Calculated properties

With r²SCAN+rVV10, we obtain for monoclinic SrN2O6 (P21/m) (without spin polarization) a formation energy per atom of -1.17 eV per atom. When SrN2O6 (Pa-3) is measured, the formation enthalpy is -978.2 kJ/mol (298 K).

With MACE-MPA-0 (machine-learned potential), we obtain for cubic Al4NbZr (F-43m) a formation energy per atom of -0.41 eV per atom.